Q: What does DFT-r2SCAN give for α-Ba$_2$ZrF$_8$?
A: The cell volume V (Z = 4) is 648.1 Å³.

Task: estimate the DFT-r2SCAN result for MgCd$_2$O$_3$ (space group P$\bar{3}$m1, #164).
Answer: cell volume V (6 atoms) 70.80 Å³

Task: estimate the MS0 result for MgScIrGe (space group F$\bar{4}$3m, #216).
Answer: cell volume V (16 atoms) 255.2 Å³

Q: What does PET-OMat-S (machine-learned potential) give for Co$_3$Si$_2$ (space group P$\bar{6}$m2, #187)?
A: The cell volume V is 59.33 Å³ and the number of atoms in the cell is 5.

Task: estimate the MACE-MPA-0 (machine-learned potential) result for rock salt PuSe.
Answer: cell volume V (Z = 4) 202.8 Å³

Q: What does DFT-PBEsol give for K2WCl6 (space group Fm-3m)?
A: The cell volume V (Z = 4) is 907.5 Å³.

Task: estimate the PET-OMAD-S (machine-learned potential) result for Au$_2$CuSn$_3$ (space group P$\bar{3}$m1, #164).
Answer: cell volume V (Z = 2) 252.2 Å³

Q: What does r²SCANh give for Hg$_4$ZnS$_4$Te (space group Imm2, #44)?
A: The cell volume V is 521.8 Å³, the number of formula units Z is 2 and the volume per atom is 26.09 Å³.

Task: estimate the DFT-r2SCAN result for InAlS$_2$ (space group C2/m, #12).
Answer: cell volume V 423.7 Å³ and number of formula units Z 4

Q: What does DFT-PBE give for CoP2 (space group P21/c)?
A: The cell volume V is 157.1 Å³ and the number of formula units Z is 4.

Q: What does DFT-r2SCAN give for TiAl$_2$ (space group I4/mmm, #139)?
A: The cell volume V is 95.93 Å³ and the number of formula units Z is 2.

Task: estimate the DFT-PBEsol result for Mn$_{12}$Si$_5$ (space group R32, #155).
Answer: cell volume V (hexagonal axes, Z = 3) 578.0 Å³

Task: estimate the DFT-r2SCAN result for Mg$_5$Ga$_3$ (space group P$\bar{3}$1m, #162).
Answer: cell volume V 340.3 Å³ and number of atoms in the cell 16

Task: estimate the DFT-r2SCAN result for Li2Zr3Ta2C4N2 (space group P-3m1).
Answer: cell volume V (Z = 1) 148.2 Å³

Q: What does DFT-r2SCAN give for CoNi$_3$S$_4$ (space group P$\bar{4}$3m, #215)?
A: The cell volume V (Z = 1) is 131.5 Å³.

Task: estimate the PET-OMat-S (machine-learned potential) result for MoO$_3$ (space group P4/nmm, #129).
Answer: cell volume V (Z = 2) 116.8 Å³

Q: What does DFT-PBE give for Co2HfSi2 (space group I4/mmm)?
A: The cell volume V is 134.6 Å³ and the number of atoms in the cell is 10.

Task: estimate the DFT-PBEsol result for δ-CsPbI$_3$.
Answer: cell volume V 876.7 Å³ and number of atoms in the cell 20

Q: What does PET-MAD-S 1.6 (machine-learned potential) give for Sr$_2$CN$_2$F$_2$ (space group P$\bar{3}$m1, #164)?
A: The cell volume V is 118.0 Å³ and the number of formula units Z is 1.

Q: What does DFT (LDA) give for SnTa$_2$MoS$_6$ (space group P$\bar{6}$m2, #187)?
A: The cell volume V is 184.3 Å³ and the number of formula units Z is 1.

Q: What does DFT-r2SCAN give for NbZn (space group P4/mmm, #123)?
A: The cell volume V is 31.75 Å³, the number of formula units Z is 1 and the volume per atom is 15.88 Å³.

Q: What does MACE-MPA-0 (machine-learned potential) give for WMo7 (space group Fm-3m)?
A: The cell volume V is 524.7 Å³ and the number of atoms in the cell is 32.

Q: What does PET-OMat-S+D3(BJ) (machine-learned potential) give for KLi$_2$P (space group Fm$\bar{3}$m, #225)?
A: The cell volume V (16 atoms) is 273.1 Å³ and the volume per atom is 17.07 Å³.

Q: What does PET-MAD-S 1.6 (machine-learned potential) give for HfV$_2$C$_2$ (space group Immm, #71)?
A: The cell volume V is 121.1 Å³ and the number of atoms in the cell is 10.

Task: estimate the DFT-r2SCAN result for Al3BP4 (space group Amm2).
Answer: cell volume V 292.4 Å³, number of formula units Z 2 and volume per atom 18.27 Å³

Q: What does r²SCAN+rVV10 give for Rb$_4$SbBr (space group C2/c, #15)?
A: The cell volume V (24 atoms) is 1271 Å³ and the volume per atom is 52.94 Å³.

Q: What does DFT-PBEsol give for Pb$_2$SnZr$_3$O$_9$ (space group P4/mmm, #123)?
A: The cell volume V is 212.3 Å³, the number of formula units Z is 1 and the volume per atom is 14.16 Å³.

Task: estimate the DFT-r2SCAN result for TaNbN$_2$ (space group P$\bar{6}$, #174).
Answer: cell volume V 137.5 Å³ and number of formula units Z 3

Q: What does DFT-PBEsol give for Sr$_2$InNbO$_6$ (space group P4/mmm, #123)?
A: The cell volume V (Z = 1) is 136.3 Å³.

Q: What does DFT-PBEsol give for In4Al2B2Sb3As5 (space group Amm2)?
A: The cell volume V (32 atoms) is 808.0 Å³.

Q: What does r²SCAN+U give for Sr$_3$La$_2$Co$_4$FeO$_{15}$ (space group P1, #1)?
A: The cell volume V is 284.0 Å³ and the number of formula units Z is 1.

Task: estimate the DFT (LDA) result for VWIrPt (space group Pmmm, #47).
Answer: cell volume V (4 atoms) 56.13 Å³ and volume per atom 14.03 Å³